DFT results

Formula & Space group & Functional & Result \\
\hline
Rb₂NaHgF₆ & I4/m, no. 87 & r2SCAN & magnetisation 0.069 T \\
C₂₆H₁₂N₄S₂ & P-1, no. 2 & r²SCAN+SOC & r2SCAN gap with the coupling 0.59 eV \\
Sc₃AlO₆ & R-3, no. 148 & r2SCAN & highest mode slope 4.6 cm-1/GPa; highest mode Gruneisen parameter 1.26; least Gruneisen parameter of modes from 50 cm-1 0.23; bulk modulus 193 GPa \\
In₂O(TeO₃)₂ & C2/c, no. 15 & r²SCAN+SOC & valence spin splitting 0.00 meV; valence spin splitting coefficient α 0.00 eV Å; conduction spin splitting 0.00 meV; conduction spin splitting coefficient α 0.00 eV Å \\